Calculated properties

Calculations on rhombohedral Au₄CuMg₂Y (R3̄m) with r2SCAN yield a wavelength of the reflectance dip of 420 nm and a minimum reflectance of the dip of 53 %.